Calculated properties

compound & symmetry & system & method & remark & result \\
\hline
Zn6ZrSc2 & No. 191 & - & r2SCAN & - & permittivity at 633 nm (ε1) -4.4; permittivity at 633 nm (ε2) 13 \\
PtAu2 & P-3m1 & - & PET-OMAD-S (machine-learned potential) & - & highest zone-centre vibration of the computed cell 170.3 cm⁻¹ \\
Mo3Si on Si(111), with segregated Au & - & - & r²SCAN with HSE06 band edges & this method failed its lab check & electron barrier 0.16 eV; hole barrier 0.96 eV \\
MnCoCaGe2 & No. 119 & - & r2SCAN & doubtful & density of states within about 0.2 eV of the Fermi level 0.344 states/eV per atom; spin polarisation near the Fermi level 10.92 %; largest spin moment on one atom 3.481 μB \\
RuSr3O6 & No. 148 & 300 K & r2SCAN & - & cubic forces at classical thermal displacements percent of harmonic 16; four phonon percent of heat carrying phonons scattering 4; tunnelling percent of conductivity 7 \\
R-3m PtCoO2(0001) on Cmcm Fe3Al2Si4(010), fit 3 & - & - & r²SCAN+rVV10 & - & work of separation 5.93 J/m²; shortest distance across 2.28 Å; contact potential 0.345 eV \\
dialuminum triselenide & No. 156 & - & r²SCAN+rVV10 & - & rms displacement along one axis at 298 K (Al) 0.104 Å; rms displacement along one axis at 298 K (Se) 0.098 Å \\
cubic SrTiO3(110)/monoclinic SrNb2O6(010) heterostructure & - & - & r²SCAN+rVV10 with HSE06 band edges & - & valence offset (film less substrate) 0.696 eV; conduction offset (film less substrate) -0.479 eV \\